First-principles data

compound & symmetry & functional & result \\
\hline
C$_{12}$H$_{16}$N$_2$O$_{12}$ & No. 2 & r2SCAN+rVV10 & electron mass (along a) 2.1 m_e; electron mass (at 2° from b) 29 m_e \\
Mg(HSO$_4$)$_2$ & No. 14 & r2SCAN & electron mass (along b) 0.52 m_e; electron mass (at 13° from c) 0.55 m_e; electron mass (at 13° from the normal to the bc plane) 0.58 m_e \\
CsLiPuS$_3$ & No. 11 & r2SCAN+rVV10 & electron mass (along b) 7.8 m_e; electron mass (at 3° from [101]) 16 m_e \\
CrO & No. 66 & r2SCAN+U & electron mass (along b) 0.51 m_e; electron mass (along a) 2.9 m_e; electron mass (along c) 5.0 m_e \\